Calculated properties

Calculations on SrIrPdSi2 (I-4m2) with r2SCAN yield an Ir 5d PDOS per atom integrated over occupied states of 8.2, a band center ε_5d − E$_{F}$ of occupied Ir states of -3.41 eV, a Pd 4d PDOS per atom integrated over occupied states of 9.3, a band center ε_4d − E$_{F}$ of occupied Pd states of -4.33 eV, a Si 3p PDOS per atom integrated over occupied states of 3.0 and a band center ε_3p − E$_{F}$ of occupied Si states of -3.80 eV.